Simulation summary

Calculations on tetragonal Ga3 La1 Zn1 (space group I4mm) with r²SCAN yield a L* value of 82, a CIE a* of 2, a b* value of 0.00 and a C* of 2.
Calculations on rhombohedral Bi1 O12 Sc6 (space group R-3) with HSEsol yield a calculated electronic band gap of 0.00 eV.
With r²SCAN, we obtain for Hf2CrIn (space group P4/mmm) a DOS at the Fermi level (SOC included) of 0.52 per eV per atom.
With r2SCAN+rVV10, we obtain for the Ag(110)/Li2Se(110) interface, lattice match 4 (remark: this method failed a lab check: work of separation) a work of separation of 0.949 J m⁻².